LiCu2BP2O8(OH)2 (C2/c, monoclinic)
functional: DFT-r2SCAN
formation energy: -1.88 eV/atom

LaNiIn4 (Cmcm, orthorhombic)
functional: DFT-r2SCAN
average Bader charge of La: 1.37 e
average Bader charge of Ni: -0.66 e
average Bader charge of In: -0.18 e

Fe2NiB2 (P4/mbm, tetragonal)
functional: DFT-r2SCAN
interband imaginary permittivity ε″ at 0.5 eV: 62
interband imaginary permittivity ε″ at 0.75 eV: 39
interband imaginary permittivity ε″ at 1 eV: 31
interband imaginary permittivity ε″ at 1.25 eV: 28
interband imaginary permittivity ε″ at 1.5 eV: 25
interband imaginary permittivity ε″ at 2 eV: 20

CuGaTe2 (103) (I-42d) on top of AgInS2 (103) (I-42d)
functional: r2SCAN+rVV10
ideal work of separation: 1.53 J/m²
shortest cross-interface distance d_min: 2.26 angstrom
dipole at the interface: -0.75 eV

Pt3Sn (111) on top of NbC (110) (rock salt structure)
functional: r2SCAN+rVV10
remark: this method failed its lab check
work of separation W_sep: 3.82 J/m²
adhesion work (no more than twice the surface energy of the metal): 3.42 J/m²
wetting angle: 0 degrees

Na3Tl2InO6 (C2/m, monoclinic)
functional: DFT-r2SCAN
energy separation between the two highest valence bands: 0.00 eV

alpha-UCdO4, under biaxial strain of +3% in the (0001) plane
functional: HSE06+BSE
remark: doubtful
binding energy Eb of the lowest-energy direct exciton: 0.598 eV
first bright exciton energy EX: 3.144 eV
index of refraction at 589 nm (excitons included): 2.649

Cd5OTe4 (I-4m2, tetragonal), -3.6% uniaxial deformation along [001]
functional: rSCAN
calculated VBM–CBM gap: 0.94 eV